rhombohedral InZn3YO6 [R3m] by SevenNet-l3i5+D3(BJ) (machine-learned potential) -> volume of the conventional unit cell (hexagonal axes) 447.9 Å³, number of atoms in the cell 33
tetragonal RuTiZr [I4mm] by SOGGA -> volume of the conventional unit cell (Z = 2) 98.91 Å³, volume per atom 16.49 Å³
tetragonal Ni4Nb [I4/m] by SevenNet-0 (machine-learned potential) -> volume of the conventional unit cell 120.2 Å³, number of atoms in the cell 10
tetragonal In2Ti3Ta3 [I4mm] by hybrid DFT (HSE06) -> volume of the conventional unit cell 294.1 Å³, number of formula units Z 2
tetragonal Al3Pd2Nb [P4/mmm] by DFT (r2SCAN) -> volume of the conventional unit cell (6 atoms) 90.07 Å³
hexagonal TaC [P63/mmc] by DFT (r2SCAN) -> volume of the conventional unit cell (8 atoms) 90.88 Å³
PbAu2S2 [C2/c] by r2SCAN+rVV10 -> volume of the conventional unit cell 481.6 Å³, number of atoms in the cell 20
orthorhombic NiPt2Si6 [Immm] by DFT (PBEsol) -> volume of the conventional unit cell 269.1 Å³, number of atoms in the cell 18
RhAuP2O8 [C2/m] by MACE-MPA-0 (machine-learned potential) -> volume of the conventional unit cell 322.1 Å³, number of formula units Z 2
IrMoO5 [Amm2] by DFT (PBE) -> volume of the conventional unit cell 185.1 Å³, number of formula units Z 2, volume per atom 13.22 Å³
tetragonal Sn4NiCo [P4/mmm] by BEEF-vdW -> volume of the conventional unit cell (6 atoms) 124.3 Å³
orthorhombic ZnHgSbI [Pmma] by HSE06+D3 -> volume of the conventional unit cell 524.6 Å³, number of formula units Z 4
tetragonal Al2PAs [P-4m2] by GFN1-xTB (tight binding) -> volume of the conventional unit cell (8 atoms) 172.0 Å³
AgAuSb2Te4 [C2/c] by DFT (r2SCAN) -> volume of the conventional unit cell 1015 Å³, number of atoms in the cell 32
anatase (TiO2) by DFT (PBE) -> volume of the conventional unit cell 140.5 Å³, number of formula units Z 4, volume per atom 11.71 Å³
Be2Mg3Se2Te3 [R3m] by r2SCAN+rVV10 -> volume of the conventional unit cell (hexagonal axes) 784.2 Å³, number of atoms in the cell 30, volume per atom 26.14 Å³
cubic Al8Ga6ZnIrSc16 [Fm-3m] by DFT (r2SCAN) -> volume of the conventional unit cell (128 atoms) 2395 Å³, volume per atom 18.71 Å³
orthorhombic Y2SrO4 [Cmcm] by DFT (LDA) -> volume of the conventional unit cell (28 atoms) 398.0 Å³
monoclinic Al6Ir3Co3Ta4 [C2] by DFT (r2SCAN) -> volume of the conventional unit cell (Z = 2) 466.9 Å³
hexagonal NiCoSi [P63/mmc] by DFT (r2SCAN) -> volume of the conventional unit cell (6 atoms) 63.03 Å³
trigonal S [P3121] by DFT (PBEsol) (remark: doubtful) -> volume of the conventional unit cell 74.27 Å³, number of atoms in the cell 3
Co3Pd [Pmmm] by EAM (force field) -> volume of the conventional unit cell (4 atoms) 49.02 Å³
orthorhombic PdIrGe2 [Pmn21] by SevenNet-l3i5 (machine-learned potential) -> volume of the conventional unit cell 129.6 Å³, number of atoms in the cell 8, volume per atom 16.20 Å³
monoclinic Mg2BiNa3O6 [C2/m] by DFT (r2SCAN) -> volume of the conventional unit cell (24 atoms) 276.0 Å³
HfNi2Cu3 [P6/mmm] by DFT (r2SCAN) -> volume of the conventional unit cell (6 atoms) 77.53 Å³, volume per atom 12.92 Å³
tetragonal SiGe [I-4m2] by DFT (PBE) -> volume of the conventional unit cell (4 atoms) 69.07 Å³
monoclinic Al5Co4NbTi2 [Pm] by DFT (PBEsol) -> volume of the conventional unit cell (12 atoms) 160.7 Å³
triclinic Ni10NbTa [P-1] by DFT (PBEsol) -> volume of the conventional unit cell 136.6 Å³, number of atoms in the cell 12
D03 AlFe3 by DFT (r2SCAN) -> volume of the conventional unit cell 193.6 Å³, number of atoms in the cell 16
Nb8Ir [I4/mmm] by DFT (r2SCAN) -> volume of the conventional unit cell 314.5 Å³, number of formula units Z 2
hexagonal Y2MgTe4 [P-6m2] by revPBE -> volume of the conventional unit cell (Z = 1) 291.8 Å³, volume per atom 41.69 Å³
AsO2 [Pnma] by r2SCAN+D3(BJ) -> volume of the conventional unit cell (24 atoms) 323.6 Å³